{"formula": "intermetallic HfTiMoPd", "sg": "P4mm, No. 99", "case": "ε_biax = +2.4% in the (001) plane", "xc": "SCAN", "volume [A^3/atom]": 17}